{"compound": "quadruple perovskite Cu3Fe4O12Tm", "space_group": "#204", "method": "r2SCAN+U", "net moment without 4f moments [μB per formula unit]": 0.00}
{"compound": "tetragonal Ir4MgZn2Zr", "space_group": "#123", "method": "r2SCAN", "quadrupole coupling size (Zr) [MHz]": 0.890, "highest NQR line (Zr) [MHz]": 0.267}
{"compound": "monoclinic Na3Np2PuSe6", "space_group": "#12", "method": "r2SCAN+rVV10", "nearest neighbours (Np–Se) [Å]": 2.93, "nearest neighbours (Pu–Se) [Å]": 2.93, "nearest neighbours (Na–Se) [Å]": 3.03}
{"compound": "cubic C4Ta3Ti", "space_group": "#221", "method": "r2SCAN", "interband ε2 (3 eV)": 6.6, "interband ε2 (5 eV)": 13}
{"compound": "alpha-AgSO4", "space_group": "C2/c", "method": "r2SCAN", "nearest neighbours (S–O) [Å]": 1.48, "nearest neighbours (Ag–O) [Å]": 2.13}
{"compound": "trigonal O6PbTi2", "space_group": "#162", "method": "B3LYP", "net moment [μB/atom]": 0.00}
{"compound": "Hf6Zn6O", "space_group": "Fd-3m", "system": "Zn 2p core level, reference: zinc, in space group 194", "method": "r2SCAN", "binding energy from the Fermi level [eV]": 1021.20, "binding energy shift [eV]": -0.60, "initial state part of the shift [eV]": -0.29, "screening part of the shift [eV]": -0.31}
{"compound": "hexagonal Mg18Si13Sr5", "space_group": "#189", "method": "r2SCAN", "nearest neighbours (Si–Si) [Å]": 2.39, "nearest neighbours (Mg–Si) [Å]": 2.67, "nearest neighbours (Sr–Si) [Å]": 3.28}
{"compound": "SbPS", "space_group": "P1", "method": "r2SCAN", "powder d [pm/V]": 38.5, "largest d with pump and harmonic polarised alike [pm/V]": 62.6, "Miller ratio [pm/V]": 0.062}
{"compound": "tetragonal Al2GaTi9", "space_group": "#123", "method": "r2SCAN", "mean Bader charge (Ti) [e]": 0.49, "mean Bader charge (Ga) [e]": -1.68, "mean Bader charge (Al) [e]": -1.36}
{"compound": "cubic GdRh2", "space_group": "#227", "method": "PBE0", "spin moment of Gd [μB]": 7.10}
{"compound": "InxAl1−xP (x = 0.5)/AlAs heterostructure, (110) orientation, at the in-plane lattice constant of GaAs", "method": "HSE06 + SOC", "hole barrier from the first layer into the second [eV]": -0.198, "computed first layer's gap [eV]": 2.168, "computed second layer's gap [eV]": 1.969}
{"compound": "cubic Cd3Te4Zn", "space_group": "#215", "system": "In_Cd defect", "method": "DD-RSH-CAM", "remark": "further charges may be stable", "transition level above valence band (+1/-1) [eV]": 2.10, "transition level below conduction band (+1/-1) [eV]": 0.02}
{"compound": "tetragonal LaN2Rh2Sr", "space_group": "#115", "method": "r2SCAN", "quadrupole coupling size (N) [MHz]": 1.61, "highest NQR line (N) [MHz]": 1.26}
{"compound": "zircon-type calcium chromate(VI)", "system": "Ca_i defect", "method": "HSE06", "remark": "further charges may be stable", "transition level above valence band (+2/+1) [eV]": 2.50, "transition level below conduction band (+2/+1) [eV]": 1.19, "transition level above valence band (+1/0) [eV]": 2.60, "transition level below conduction band (+1/0) [eV]": 1.10}
{"compound": "orthorhombic BiEuO9W2", "space_group": "#62", "method": "r2SCAN", "magnetisation [T]": 0.38}